Calculated properties

With HSE, we obtain for rhodium replacing indium (Rh_{In}) in ZnInGaO4 (space group R3m, No. 160) a transition level above valence band (+2/+1) of 0.04 eV, a transition level below conduction band (+2/+1) of 2.99 eV, a transition level above valence band (+1/0) of 1.03 eV and a transition level below conduction band (+1/0) of 2.00 eV.
With HSE, we obtain for titanium replacing niobium (Ti_{Nb}) in Li7NbO6 (space group R3, No. 146) (remark: The perfect crystal gains by a distortion that a defect or a carrier set off in another calculation, so it is probably unstable at 0 K, and these numbers are for the undistorted form) a transition level above valence band (0/-1) of 1.16 eV and a transition level below conduction band (0/-1) of 4.20 eV.
With HSE, we obtain for vanadium replacing magnesium in Mg3TeSe2 (space group Cc, No. 9) (4a position with (x, y, z) = (0.03, 0.41, 0.02)) a transition level above valence band (+1/0) of 1.31 eV and a transition level below conduction band (+1/0) of 1.93 eV.
With HSE, we obtain for hydrogen replacing oxygen (H_{O}) in Zr16.67Si16.67O66.67 glass (averaged over sites) (remark: this method failed its lab check; a learned potential made the glass; the carrier often lies away from the defect) a transition level above valence band (+1/0) of 4.71 eV, a transition level below conduction band (+1/0) of 0.86 eV, a transition level above valence band (+1/-1) of 4.62 eV and a transition level below conduction band (+1/-1) of 0.94 eV.
With r2SCAN with HSE06 band edges, we obtain for a vacant nitrogen site (Va_{N}) in Ba2ZnN2 (space group I4/mmm, No. 139) (remark: further charges may be stable) a transition level above valence band (+1/0) of 1.26 eV and a transition level below conduction band (+1/0) of 0.01 eV.
Calculations on aluminum replacing zinc (Al_{Zn}) in La3ZnGaSe7 (space group P63, No. 173) with HSE yield a transition level above valence band (+1/0) of 1.36 eV, a transition level below conduction band (+1/0) of 1.09 eV, a transition level above valence band (0/-1) of 1.75 eV and a transition level below conduction band (0/-1) of 0.70 eV.
With r2SCAN with HSE06 band edges, we obtain for silicon replacing boron (Si_{B}) in gamma-BiB3O6 (space group P21/c, No. 14) (atomic position 4e: 0.32, 0.66, 0.79) a transition level above valence band (+1/0) of 3.92 eV and a transition level below conduction band (+1/0) of 1.01 eV.
With HSE, we obtain for chlorine on the sulfur site (Cl_{S}) in InSb2S4Cl (space group C2/m, No. 12) (atomic position 4i: 0.29, 0, 0.65) a transition level above valence band (+1/0) of 2.20 eV and a transition level below conduction band (+1/0) of 0.00 eV.
With DD-RSH-CAM, we obtain for N vacancy in alpha-SrCN2 (space group Pnma) (site 4c at 0.42 0.25 0.32) a transition level above valence band (+1/0) of 4.92 eV, a transition level below conduction band (+1/0) of 1.48 eV, a transition level above valence band (0/-1) of 5.77 eV and a transition level below conduction band (0/-1) of 0.63 eV.
Calculations on a nitrogen interstitial (N_{i}) in ZnCN2 (space group I-42d, No. 122) with HSE yield a transition level above valence band (+1/-1) of 2.48 eV, a transition level below conduction band (+1/-1) of 2.44 eV, a transition level above valence band (-1/-3) of 3.51 eV and a transition level below conduction band (-1/-3) of 1.41 eV.
With HSE, we obtain for a vacant tin site (Va_{Sn}) in Mg2SnGeN4 (space group Pmn21, No. 31) (remark: further charges may be stable) a transition level above valence band (+4/+3) of 0.25 eV, a transition level below conduction band (+4/+3) of 2.48 eV, a transition level above valence band (+3/+2) of 0.67 eV, a transition level below conduction band (+3/+2) of 2.06 eV, a transition level above valence band (+2/+1) of 1.57 eV and a transition level below conduction band (+2/+1) of 1.16 eV.
With HSE, we obtain for a calcium–niobium defect pair (Ca_{Hf}–Nb_{Hf}) in monoclinic HfO2 a transition level above valence band (-1/-2) of 4.28 eV, a transition level below conduction band (-1/-2) of 1.41 eV, a transition level above valence band (-2/-3) of 5.04 eV and a transition level below conduction band (-2/-3) of 0.64 eV.
With HSE, we obtain for O vacancy in CaGe4O9 (space group C2) (site 4c at 0.22 0.67 0.4) (remark: further charges may be stable) a transition level above valence band (+2/0) of 3.13 eV and a transition level below conduction band (+2/0) of 2.04 eV.
With r2SCAN with HSE06 band edges, we obtain for nickel replacing indium (Ni_{In}) in CaIn2S4 (space group Cccm, No. 66) a transition level above valence band (+1/0) of 0.34 eV, a transition level below conduction band (+1/0) of 2.77 eV, a transition level above valence band (0/-1) of 1.09 eV, a transition level below conduction band (0/-1) of 2.02 eV, a transition level above valence band (-1/-2) of 2.96 eV and a transition level below conduction band (-1/-2) of 0.15 eV.
With HSE, we obtain for an arsenic–fluorine defect pair (As_{N}–F_{N}) in wurtzite GaN a transition level above valence band (+2/0) of 2.20 eV and a transition level below conduction band (+2/0) of 0.99 eV.
Calculations on fluorine replacing sulfur (F_{S}) in Bi2In4S9 (space group P-3c1, No. 165) (12g site at (0.03, 0.38, 0.92)) with r2SCAN with HSE06 band edges (remark: further charges may be stable) yield a transition level above valence band (+1/-1) of 1.84 eV and a transition level below conduction band (+1/-1) of 0.11 eV.
With r2SCAN+rVV10 with HSE06 band edges, we obtain for barium replacing gold (Ba_{Au}) in Sm3Au3Bi4 (space group I-43d, No. 220) (remark: 4f levels left out) a transition level above valence band (+1/-1) of 0.65 eV and a transition level below conduction band (+1/-1) of 0.12 eV.
Calculations on a vacant tantalum site (Va_{Ta}) in LiTaO2 (space group P63/mmc, No. 194) with r2SCAN with HSE06 band edges yield a transition level above valence band (+1/0) of 0.30 eV, a transition level below conduction band (+1/0) of 2.39 eV, a transition level above valence band (0/-1) of 0.64 eV, a transition level below conduction band (0/-1) of 2.06 eV, a transition level above valence band (-1/-2) of 1.12 eV and a transition level below conduction band (-1/-2) of 1.58 eV.
Calculations on a vacant oxygen site (Va_{O}) in HfOS (space group P213, No. 198) with DD-RSH-CAM (remark: further charges may be stable) yield a transition level above valence band (+2/+1) of 2.15 eV, a transition level below conduction band (+2/+1) of 2.21 eV, a transition level above valence band (+1/0) of 2.63 eV and a transition level below conduction band (+1/0) of 1.73 eV.
Calculations on a vacant gallium site (Va_{Ga}) in Ga7BN8 (space group Cm, No. 8) (4b site (0.34, 0.24, 0.17)) with r2SCAN with HSE06 band edges (remark: further charges may be stable) yield a transition level above valence band (+2/+1) of 0.82 eV, a transition level below conduction band (+2/+1) of 2.57 eV, a transition level above valence band (+1/0) of 1.57 eV, a transition level below conduction band (+1/0) of 1.83 eV, a transition level above valence band (-2/-3) of 2.37 eV and a transition level below conduction band (-2/-3) of 1.03 eV.
With HSE, we obtain for Se vacancy in chalcopyrite AgInSe2 (space group I-42d) a transition level above valence band (+2/0) of 0.32 eV and a transition level below conduction band (+2/0) of 0.61 eV.
With DD-RSH-CAM, we obtain for a titanium interstitial (Ti_{i}) in Mg4TiN4 (space group P-1, No. 2) a transition level above valence band (+4/+3) of 1.83 eV and a transition level below conduction band (+4/+3) of 1.42 eV.
With HSE, we obtain for S on N's site in BN (space group F-43m) (remark: at or just beyond a band edge in HSE06) a transition level above valence band (+1/-1) of 5.89 eV and a transition level below conduction band (+1/-1) of -0.09 eV.
With r2SCAN with HSE06 band edges, we obtain for sodium replacing calcium (Na_{Ca}) in orthorhombic Ca2Ge (Wyck. 4c, x/a = 0.02, y/b = 0.25, z/c = 0.18) a transition level above valence band (0/-1) of 0.01 eV and a transition level below conduction band (0/-1) of 0.73 eV.